First-principles data

| formula | space group | method | compression modulus [GPa] |
|---|---|---|---|
| CdYb | Pm-3m | DFT-r2SCAN | 44 |
| AlPtTi | P6_3/mmc | DFT-r2SCAN | 169 |
| LaPdAs | I41md | DFT-PBEsol | 105 |
| MnSi2 | Cmce | DFT-r2SCAN | 146 |